Calculated properties

DFT (r2SCAN) predicts that the Zr-Co-Ir-In compound ZrCoIrIn (F-43m) has a magnetic moment of 0.00 μB per formula unit.

DFT (PBEsol) gives the Mn-Pt-Cu compound MnPtCu₂ (P4/mmm) a magnetic moment of 4.57 μB per formula unit.

SCAN predicts that Mn2FePtNi2 (P3m1) (remark: another spin order may be lower) has a magnetic moment of 12.46 μB per formula unit.

DFT (PBEsol) predicts that the Co-Cu-Al compound Co₃CuAl₃ (R3m) (remark: another spin order may be lower) has a magnetic moment of 4.10 μB per formula unit.